DFT results

Rh₂ZrGa in I4/mmm / DFT (r2SCAN) / magnetization M: 0.00 μB per atom